Simulation summary

hafnon (HfO<sub>4</sub>Si), P<sub>i</sub> by r2SCAN with HSE06 band edges (remark: further charges may be stable) -> transition level ε(3+/5+) measured from the VBM 2.70 eV, transition level ε(3+/5+) measured down from the CBM 4.55 eV, transition level ε(+/3+) measured from the VBM 3.79 eV, transition level ε(+/3+) measured down from the CBM 3.45 eV, transition level ε(−/+) measured from the VBM 4.01 eV, transition level ε(−/+) measured down from the CBM 3.24 eV
Ba2VN3 in Cmce, interstitial H by r2SCAN with HSE06 band edges -> transition level ε(−/+) measured from the VBM 1.91 eV, transition level ε(−/+) measured down from the CBM 0.49 eV
Mg2Cd2Te3Se in C2, Co on Mg's site by HSE06 hybrid DFT -> transition level ε(−/0) measured from the VBM 2.15 eV, transition level ε(−/0) measured down from the CBM 0.17 eV
sphalerite TeZn, Al<sub>Zn</sub>-Cl<sub>Te</sub> by HSE06 hybrid DFT (remark: the host may rearrange around Al_Zn–Cl_Te(0); Al_Zn–Cl_Te(-2) can rearrange into a lower defect; the host may rearrange around Al_Zn–Cl_Te(-2); Al_Zn–Cl_Te can rearrange into a lower defect) -> transition level ε(2−/0) measured from the VBM 2.15 eV, transition level ε(2−/0) measured down from the CBM 0.09 eV
monoclinic HfO<sub>2</sub>, N<sub>O</sub> by HSE06 hybrid DFT (remark: N_O(+5) may not be converged) -> transition level ε(4+/5+) measured from the VBM 0.53 eV, transition level ε(4+/5+) measured down from the CBM 5.15 eV
wolframite-type MgO<sub>4</sub>W, V<sub>O</sub>, 4g site at (0.28, 0.39, 0.06) by r2SCAN with HSE06 band edges (remark: further charges may be stable) -> transition level ε(+/2+) measured from the VBM 3.12 eV, transition level ε(+/2+) measured down from the CBM 1.73 eV, transition level ε(0/+) measured from the VBM 3.59 eV, transition level ε(0/+) measured down from the CBM 1.25 eV
ilmenite-type GeO<sub>3</sub>Zn in R-3, Cl<sub>O</sub> by HSE06 hybrid DFT -> transition level ε(0/+) measured from the VBM 4.40 eV, transition level ε(0/+) measured down from the CBM 0.02 eV
beta-Ge<sub>3</sub>N<sub>4</sub> in P6<sub>3</sub>/m, Ge<sub>i</sub> by r2SCAN with HSE06 band edges (remark: further charges may be stable) -> transition level ε(+/2+) measured from the VBM 2.27 eV, transition level ε(+/2+) measured down from the CBM 1.43 eV, transition level ε(0/+) measured from the VBM 3.61 eV, transition level ε(0/+) measured down from the CBM 0.09 eV
In2Ge2O7 in Fd-3m, Sb on Ge's site by DD-RSH-CAM (remark: further charges may be stable) -> transition level ε(0/+) measured from the VBM 4.15 eV, transition level ε(0/+) measured down from the CBM 0.00 eV
SbSe<sub>3</sub>Y in P2<sub>1</sub>/m, V<sub>Sb</sub> by r2SCAN+rVV10 with HSE06 band edges -> transition level ε(3−/2−) measured from the VBM 0.43 eV, transition level ε(3−/2−) measured down from the CBM 0.91 eV
theta-Al<sub>2</sub>O<sub>3</sub>, Hf<sub>Al</sub> by PBE0 -> transition level ε(0/+) measured from the VBM 6.05 eV, transition level ε(−/0) measured from the VBM 6.21 eV
CaO<sub>5</sub>Ti<sub>2</sub> in Pbam, Ca<sub>i</sub> by HSE06 hybrid DFT (remark: further charges may be stable) -> transition level ε(+/2+) measured from the VBM 3.77 eV, transition level ε(+/2+) measured down from the CBM 0.53 eV
Mg3ZnSe4 in P-43m, Mg vacancy by r2SCAN+rVV10 with HSE06 band edges (remark: further charges may be stable) -> transition level ε(2−/−) measured from the VBM 1.91 eV, transition level ε(2−/−) measured down from the CBM 1.34 eV
Sr2AlGeP in P21/m, C on P's site by r2SCAN+rVV10 with HSE06 band edges -> transition level ε(−/0) measured from the VBM 0.28 eV, transition level ε(−/0) measured down from the CBM 0.40 eV
InScTe<sub>3</sub> in Cmc2<sub>1</sub>, In<sub>i</sub> by HSE06 hybrid DFT (remark: further charges may be stable) -> transition level ε(+/2+) measured from the VBM 0.23 eV, transition level ε(+/2+) measured down from the CBM 0.93 eV
ScAlO3 perovskite in Pnma, Cl on O's site, site 4c at 0.46 0.25 0.62 by HSE06 hybrid DFT (remark: further charges may be stable) -> transition level ε(0/+) measured from the VBM 5.96 eV, transition level ε(0/+) measured down from the CBM 0.61 eV